Computed values

* Mg2Sr Laves phase: PET-MAD-S 1.6 (machine-learned potential) volume of the conventional unit cell (12 atoms) 386.3 Å³, volume per atom 32.19 Å³
* AlGaN2 in Pmn21, orthorhombic: PET-OMAD-S (machine-learned potential) unit-cell volume (8 atoms) 87.38 Å³, volume per atom 10.92 Å³
* Al3Ni5 in Cmmm, orthorhombic: r2SCAN conventional cell volume 181.7 Å³, number of formula units Z 2
* Bi3Sr5 in P63/mcm, hexagonal: PET-OMAD-S (machine-learned potential) unit cell volume 595.2 Å³, number of atoms in the cell 16, volume per atom 37.20 Å³